## RhIr₂Al₃ intermetallic (space group P4/mmm)
DFT (r2SCAN) results
cell volume per atom: 13.3 Å³/atom